Calculated properties

| crystal | symmetry | system | functional | remark | result |
|---|---|---|---|---|---|
| Si0.3125Ge0.6875/Si0.65625Ge0.34375 on Si(001) | - | - | HSE06 with spin–orbit coupling | - | ΔE_c (second layer relative to the first layer) -0.132 eV; ΔE_v (first layer relative to the second layer) 0.356 eV; computed E_g(first layer) 0.651 eV; computed E_g(second layer) 0.875 eV |
| Ti2C (111)/InSe (0001) (P-6m2) | - | - | r²SCAN+rVV10 | this method failed a lab check: work of separation | work of separation 2.72 J/m2 |
| Ca3Ga2N4 | C2/c | at 600 K | r2SCAN | - | a-axis phonon thermal conductivity κ_ph 2.4 W/(m·K); lattice thermal conductivity along the b axis 2.5 W/(m·K); phonon thermal conductivity parallel to c 2.8 W/(m·K) |
| Ba2InSbAs | P2_1/m | - | r²SCAN+rVV10 | - | ω_p 1.54 eV; Fermi-surface rms average of v_F 2.51 ×10⁵ m/s; resistivity–mean free path product (ρλ) 57.3 ×10⁻¹⁶ Ω m²; lowest plasma frequency ω_p 1.09 eV; maximum plasma frequency 1.77 eV; product of resistivity and electron mean free path along the most favourable axis 43.1 ×10⁻¹⁶ Ω m² |
| Y4SnCBi | Cmcm | - | r2SCAN | - | E_form -0.8 eV atom⁻¹ |
| Ga2SnTe | I-42d | - | HSE06 | - | computed largest energy gap near the Fermi level 0.604 eV; computed energy gap between occupied and unoccupied states 0.604 eV |
| Ru2NiAl3 | P-3m1 | at 7.5 GPa | WC | - | cell volume per atom 12 Å3/atom |
| LiP5 | Pna21 | electrons | r²SCAN with spin–orbit coupling | - | Seebeck coefficient S at T = 600 K and doping concentration 1e+18 cm⁻³ -608 uV/K; Seebeck coefficient S at T = 600 K and doping concentration 1e+19 cm⁻³ -411 uV/K; Seebeck coefficient S at T = 600 K and doping concentration 1e+20 cm⁻³ -223 uV/K; Seebeck coefficient S at T = 600 K and doping concentration 1e+21 cm⁻³ -97 uV/K |
| MgWMo2Se6 | P-1 | - | r²SCAN+rVV10 | - | E_form -0.7 eV atom⁻¹ |
| LiNiRhF6 | P4_2nm | - | r²SCAN+U | - | bulk modulus K 92 GPa |
| AgAuIn4 | P4/mmm | - | PBEsol | - | lowest zone-center optical phonon frequency (negative if imaginary) 54.04 1/cm; basal-plane ρ_e-ph at 300 K 8.221 μΩ·cm; phonon-limited resistivity along the c axis at 300 K 8.520 μΩ·cm; λ_e-ph 0.412; electron MFP at 300 K 14.09 nm |
| potassium tetrafluorochlorate(III) (KClF4) | I4/mcm | - | r2SCAN | - | in-plane (ab) electron effective mass 2.0 m_e; electron effective mass along [001] 1.8 m_e |